DFT results

r2SCAN gives a Nb₇Co₆ mu phase(011̄2) slab (NbCo₂ termination above Nb) an electron work function of 4.37 eV.
r2SCAN gives the (112) surface of KSr3Ta4O12 (P4/mmm) an electron work function of 2.94 eV.
r2SCAN gives the (100) surface of Mo6Ni6C (Fd-3m) (no spin) an electron work function of 4.57 eV.
HSE06 gives a film with its surfaces parallel to the (110) planes of ZrPd₂In (approx. thickness 9 Å, Sn instead of the outermost In) an electron work function of 4.07 eV.
r2SCAN gives a tetragonal Hf₂PdAu₃(110) slab (P4mm) (t_film = 9.9 Å) an electron work function of 4.57 eV.
r2SCAN predicts that an orthorhombic Y₂Co₃Al₉(100) slab (Cmcm) (CoAl₂ termination above Y) has an electron work function of 4.03 eV.
r2SCAN gives an antiperovskite Fe₄N(110) slab (Fe₂N termination above 2 Fe) an electron work function of 3.90 eV.
r2SCAN gives a rhombohedral Lu₃Fe₇Co₂(101̄4) slab (R3̄m) an electron work function of 3.42 eV.
r2SCAN predicts that a trigonal Hf₆In₂N(101̄0) slab (P3̄m1) has an electron work function of 4.11 eV.
PBEsol gives a hexagonal MgB₂(112̄2) slab an electron work function of 3.88 eV.
r2SCAN+rVV10 gives an orthorhombic NaZnSb₂(013) slab (Pmmn) an electron work function of 4.49 eV.
r2SCAN predicts that the (0001) surface of Zr3O (R-3) has an electron work function of 3.74 eV.
Experiment gives RuO2 (tetragonal, P42/mnm) a work function of 5.2 eV. r2SCAN gives a rutile RuO₂(100) slab (O termination above Ru) an electron work function of 5.94 eV.
r2SCAN+rVV10 gives a monoclinic AgBi₂Te₄(100) slab (C2/m) an electron work function of 5.57 eV.
r2SCAN gives the (001) surface of Ti2GeSi3 (C2221) (ending in TiGeSi over TiSi2) an electron work function of 3.70 eV.
PBEsol gives a tetragonal LaNiSiN(100) slab (P4/nmm) (t_film = 9.5 Å) an electron work function of 3.13 eV.